Within r²SCAN, K8SnSb4 (Fd-3m) (temperature: 300) is found to have a c-axis κ_lat at 300 K from first-principles Boltzmann transport (r²SCAN) of 0.78 W/m-K.

K₃Ta₂AsSe₁₁ (Cc) was studied in HSE06, where its calculated lowest direct bandgap equals 2.02 eV, its calculated band-gap energy (incl. SOC) equals 1.93 eV and its calculated Eg^dir (with SOC) equals 1.97 eV.

Within r²SCAN, Pd5Ge (R32) is found to have an E_form of -0.23 eV per atom.

Within r²SCAN, DyNiC2 (Amm2) is found to have a bare plasma frequency ωpl of 3.25 eV, a Fermi-surface rms average of vF of 4.28 ×10⁵ m/s, an interconnect figure of merit ρλ of 20.9 ×10⁻¹⁶ Ω m², a lowest plasma frequency ωp of 1.96 eV, a maximum plasma frequency of 4.62 eV and a ρλ product along the best axis of 10.2 ×10⁻¹⁶ Ω m².